r2SCAN gives monoclinic SnTaNbO$_{6}$ [Cm] an E above hull of 86 meV per atom, an atomization energy per atom of 6.43 eV/atom, a mass density of 6.06 g/cc and a formation energy per atom including spin-orbit coupling of -2.574 eV/atom.